DFT results

r2SCAN meta-GGA run on monoclinic LiH₃As₂O₇ (C2/m) finished: vibrational entropy (50 K) = 13 J/(mol K), vibrational entropy (100 K) = 43 J/(mol K), vibrational entropy (200 K) = 113 J/(mol K), vibrational entropy (298 K) = 179 J/(mol K), vibrational entropy (600 K) = 339 J/(mol K), vibrational entropy (1000 K) = 480 J/(mol K)